Calculated properties

crystal; symmetry; case; functional; remark; result
antiperovskite Ca3SnO; Pm-3m; holes; r2SCAN + SOC; The undoped crystal's own electrons and holes change the coefficient by 10 μV/K or more up to 10¹⁸ per cm³ at 300 K, up to 10¹⁹ at 600 K and up to 10¹⁹ at 900 K, and the second set's often at heavier doping and lower temperature too. Those values hang on the gap, and on giving electrons and holes the same relaxation time. r2SCAN usually makes a gap too narrow. HSE06 gives these bands a gap of 0.23 eV; "highest power factor over relaxation time (with a coefficient of at least 100 microvolt per K, 300 K) 2.0 ×10¹⁰ W/(m K² s); highest power factor over relaxation time (with a coefficient of at least 100 microvolt per K, 600 K) 9.2 ×10¹⁰ W/(m K² s); highest power factor over relaxation time (with a coefficient of at least 100 microvolt per K, 900 K) 25 ×10¹⁰ W/(m K² s)"
CuAlGeS4; I-4; at a temperature of 300 K; r²SCAN; -; "frequency below which heat is carried in 100 nm grains (50%) 61 cm-1; frequency below which heat is carried in 100 nm grains (90%) 109 cm-1"
CaLaAlO4; I4mm; -; r²SCAN; -; "electrons per atom (filled shells, La 5d) 1.2; band centre from the valence band top (filled shells, La 5d) -2.41 eV; electrons per atom (filled shells, La 4f) 0.2; band centre from the valence band top (filled shells, La 4f) -1.56 eV; electrons per atom (filled shells, Al 3p) 0.7; band centre from the valence band top (filled shells, Al 3p) -3.79 eV"
TaMoB3; Cmcm; -; r²SCAN; -; "interband ε2 (0.5 eV) 59; interband ε2 (0.75 eV) 58; interband ε2 (1 eV) 62; interband ε2 (1.25 eV) 54; interband ε2 (1.5 eV) 43; interband ε2 (2 eV) 26"
Ba4AgBi3O12; Im-3m; -; r²SCAN; "has imaginary modes; may be too low, without LO-TO splitting"; highest phonon frequency 614 cm-1
Ni3Ge2S2; R-3m; -; r²SCAN; -; "electrons per atom (filled shells, S 3p) 4.5; band centre from the Fermi level (filled shells, S 3p) -4.69 eV"
TaNi6Zn; P-6m2; neutral v_{Ni} defect (site 1 of 2), supercell of 24 atoms; r2SCAN+rVV10; doubtful: the average over energy may be far from the value at the Fermi level itself, and can even change the other way; density of states within about 0.4 eV of the Fermi level 0.746 states/eV per atom
LiHSeO3; P212121; (001) surface, ending in O over H, from the bulk band edges; HSE06; -; surface electron affinity 1.4 eV
Sr2IrTaO6; C2/m; -; r²SCAN; -; "field gradient Vzz (Sr) -2.62 ×10²¹ V/m²; field gradient's asymmetry (Sr) 0.58; quadrupole coupling size (Sr) 19.3 MHz; highest NQR line (Sr) 3.13 MHz; field gradient's asymmetry (Ta) 0.21"
1T-ZrSe2; P-3m1; interstitial H; r2SCAN+rVV10 with HSE06 band edges; -; "transition level above valence band (+1/-1) 0.77 eV; transition level below conduction band (+1/-1) 0.20 eV"
NiIr3Si2; P-4m2; -; r²SCAN; -; "interband ε2 (3 eV) 8.9; interband ε2 (5 eV) 8.3"
MnCo3; I4/mmm; -; r²SCAN; -; "permittivity at 633 nm (ε1) -7.0; permittivity at 633 nm (ε2) 22"
C14H20CuF12N2O2; P2/c; -; rVV10; -; magnetic moment 0.0 μB/atom
MgRh5Ga4; P4/mmm; -; r²SCAN; -; "field gradient Vzz (Mg) 0.45 ×10²¹ V/m²; field gradient's asymmetry (Mg) 0.00; quadrupole coupling size (Mg) 2.16 MHz; highest NQR line (Mg) 0.649 MHz"
Tl2NiMn2O6; R-3; -; r2SCAN+U+rVV10; -; "site moments (Ni) -1.62 μB; site moments (Mn) 2.67 μB; site moments (O) -0.08 μB"
CaCoAuSi2; I-4m2; -; LDA; -; magnetic moment 0.1 μB/atom